First-principles data

r²SCAN predicts that trigonal ScCu2P2 [P-3m1, trigonal] has an elastic modulus c11 of 201 GPa, an elastic modulus c12 of 74.3 GPa, an elastic modulus c13 of 86.6 GPa, an elastic modulus c33 of 173 GPa, an elastic modulus c44 of 43.3 GPa and an elastic modulus c14 of 11.1 GPa.

r²SCAN predicts that hexagonal Sr2Zn6Ge3 [P-62m, hexagonal] has a product of resistivity and electron mean free path along the least favourable axis of 70.8 ×10⁻¹⁶ Ω m².

r²SCAN predicts that rhombohedral Nb2Fe3Co [R-3m, rhombohedral] has a N(E) within ~0.2 eV of EF of 0.893 states/eV per atom, a spin polarization P close to the Fermi level of 20.94 % and a maximum spin magnetic moment on a single atom of 2.639 μ_B.

r²SCAN predicts that TaVCrRu [P4mm] has a plasma frequency of 3.81 eV, an RMS Fermi velocity of 4.92 ×10⁵ m/s, a bulk resistivity × electron mean free path of 18.6 ×10⁻¹⁶ Ω m², a min. plasma freq. of 3.53 eV, a maximum plasma energy ħω_p of 3.94 eV and a resistivity × MFP along the best axis of 18.2 ×10⁻¹⁶ Ω m².

SevenNet-l3i5 (machine-learned potential) gives orthorhombic Zr2FeCo2 [Immm, orthorhombic] (remark: without LO-TO splitting) an ω_max(Γ) of 273 cm-1.

r²SCAN gives cubic IrSi64 [P-43m, cubic] a calculated fundamental gap including spin–orbit effects of 0.00 eV.

r²SCAN gives orthorhombic CaAuAl [Pnma, orthorhombic] a Tc with μ* = 0.10 of 0.00 K and a Tc with μ* = 0.16 of 0.00 K.

r²SCAN predicts that cubic La2CuZn [Fm-3m, cubic] has an average QTAIM atomic volume of La of 25.0 Å^3, an average QTAIM atomic volume of Cu of 25.5 Å^3 and an average QTAIM atomic volume of Zn of 26.4 Å^3.

r²SCAN+rVV10 predicts that trigonal ordered In0.5Ga0.5Se0.5S0.5 [P-3m1, trigonal] has a modulus of elasticity in shear of 18.3 GPa, a Young's modulus of 46.1 GPa, a Poisson's ratio of 0.26, a density of 4.81 g cm⁻³, a bulk modulus of 27.7 GPa and a universal elastic anisotropy (AU) of 2.2.

HSE06 + SOC predicts that holes in monoclinic AgAuO2 [P21/c, monoclinic] has a peak τ-scaled power factor σS²/τ at 300 K under the constraint abs(S) ≥ 100 μV K⁻¹ of 11 ×10¹⁰ W/(m K² s).

r²SCAN+U predicts that monoclinic Ag2MnO2(PO4) [C2/m, monoclinic] has an average QTAIM atomic volume of Ag of 17.0 Å^3, an average QTAIM atomic volume of Mn of 6.9 Å^3, an average QTAIM atomic volume of P of 2.8 Å^3 and an average QTAIM atomic volume of O of 12.7 Å^3.

HSE06 predicts that orthorhombic Y3ScSn2C [Immm, orthorhombic] has a calculated VBM–CBM gap of 0.0 eV.